When Al3GaO4 [P1] (+2.4% uniaxial strain along [001]) is calculated with G0W0+BSE, the binding energy of the lowest direct exciton is 0.869 eV, the energy of the lowest bright exciton is 3.841 eV and the refractive index at 589 nm with excitons is 2.075.